Calculated properties

* Sn3O4 (space group P42/mbc, no. 135), N(O), 8h site at (0.1, 0.62, 0), under the most favorable growth conditions for the defect: r²SCAN with HSE06 band edges (remark: further charges may be stable) formation energy in the 0 charge state with the Fermi level at the valence band maximum 1.90 eV, formation energy in the -1 charge state with the Fermi level at the valence band maximum 2.58 eV
* ilmenite-type ZnSnO3, Al(Sn), in the growth limit that most favours this defect: r²SCAN with HSE06 band edges (remark: further charges may be stable) formation energy in the +1 charge state with the Fermi level at the valence band maximum 2.17 eV, formation energy in the 0 charge state with the Fermi level at the valence band maximum 1.98 eV, formation energy in the -1 charge state with the Fermi level at the valence band maximum 3.19 eV
* ordered CdSe0.75S0.25 (space group Pmn21, no. 31), Fe(Cd), 2a site, fractional coordinates 0, 0.83, 0.48, growth limit where the defect forms most readily: r²SCAN+rVV10 with HSE06 band edges formation energy in the +1 charge state with the Fermi level at the valence band maximum -0.45 eV, formation energy in the 0 charge state with the Fermi level at the valence band maximum 0.46 eV, formation energy in the -1 charge state with the Fermi level at the valence band maximum 2.94 eV
* BaGaSnH (space group P3m1, no. 156), Ga(i), equilibrated with the crystal's decomposition phases: r²SCAN with HSE06 band edges (remark: further charges may be stable) formation energy in the +3 charge state with the Fermi level at the valence band maximum 2.00 eV, formation energy in the +2 charge state with the Fermi level at the valence band maximum 2.17 eV, formation energy in the +1 charge state with the Fermi level at the valence band maximum 2.38 eV, formation energy in the 0 charge state with the Fermi level at the valence band maximum 3.19 eV